Calculated properties

Crystal; Space group; Theory; States at the Fermi level [per eV per atom]
Sc2CoPtC; P4/mmm; r2SCAN; 0.43